{"formula": "β-PdCu", "case": "-0.5% biaxial strain in the (111) plane", "xc": "HISS", "lowest Γ-point phonon frequency excluding acoustic modes (imaginary reported as negative) [cm^-1]": 208.0}
{"formula": "Ti2GeN", "sg": "R-3m", "xc": "r2SCAN", "worst-axis ρ_0λ [×10⁻¹⁶ Ω m²]": 16.1}
{"formula": "KCe2AgSe4 (potassium cerium silver selenide)", "sg": "Cmcm", "xc": "r²SCAN+rVV10", "cell volume per atom [Å³ per atom]": 28.8}
{"formula": "Ta2CrTiMn2", "sg": "C2/m", "case": "on the lattice of Ta2CrMn2Co", "xc": "PET-OMat-S (machine-learned potential)", "lowest Γ-point phonon frequency excluding acoustic modes (imaginary reported as negative) [cm^-1]": 156.6}